Calculated properties

G0W0 from r2SCAN (with r2SCAN's spin-orbit coupling added) run on Y3GaO6 [Cmc21] finished: computed lowest direct energy gap at the G0W0 level including spin–orbit interaction = 6.18 eV, computed difference between the direct and fundamental band gaps (G0W0+SOC) = 0.15 eV
r2SCAN run on K2AcRhO5 [Immm] finished: average volume per atom = 15 Å³ per atom
PBEsol+DMFT run on Co3Ni8 [C2/m] finished: largest screened d-shell local moment in the paramagnetic phase = 1.165 μ_B, maximum equal-time d-shell moment = 1.716 μ_B, quasiparticle mass enhancement 1/Z = 2.415
r2SCAN run on ReAl12(110) slab [Im-3], a half layer of Al termination above 2 Al and 2 Al finished: vacuum work function = 4.1 eV
LAK run on Sc3AlN4 [I4/mmm], under 5 GPa finished: computed direct band gap = 0.982 eV
r2SCAN run on La2Ni2GeSi [P-6m2], (0001) surface, ending in half a plane of La over NiSi and, on the other side, ending in half a plane of La over NiGe finished: averaged surface energy E_surf = 1.40 J m-2, azimuthally averaged mean surface stress (tensile > 0) = 0.2 N/m
r2SCAN run on Pd15AgBi4 [P4/mmm] finished: imaginary part of the interband dielectric function at 0.5 eV = 63, imaginary part of the interband dielectric function at 0.75 eV = 55, imaginary part of the interband dielectric function at 1 eV = 47, imaginary part of the interband dielectric function at 1.25 eV = 43, imaginary part of the interband dielectric function at 1.5 eV = 39, imaginary part of the interband dielectric function at 2 eV = 35
HSE06 run on HfS2 [Fd-3m], Li interstitial finished: (1+/0) CTL above the VBM = 1.43 eV, (1+/0) CTL below the CBM = 0.00 eV
MS0 run on Co3PtMn4 [Im-3m] finished: mean density of states in a window of roughly ±0.2 eV centred on EF = 0.632 states/eV per atom, spin polarization around the Fermi energy = 77.65 %, maximum atom-resolved spin moment = 3.281 μ_B
r2SCAN run on TaNbAsP3 [P1] finished: average volume per atom = 17 Å³ per atom
r2SCAN run on AgIn(SO4)2 [C2/m] finished: electron effective mass = 0.50 m0
r2SCAN+rVV10 run on NaBa3O2 [Cmcm] finished: shortest Ba–O bond length = 2.41 Å, shortest Na–Ba bond length = 4.31 Å